Calculated properties

| Crystal | Space group | Functional | Result |
|---|---|---|---|
| CoMgO<sub>6</sub>Zn<sub>4</sub> | P3 | PBEsol+SOC | net moment 0.25 μB/atom |
| ZnRu2(NH3)6Br7 | P21/m | r²SCAN+rVV10 | magnetisation 0.026 T |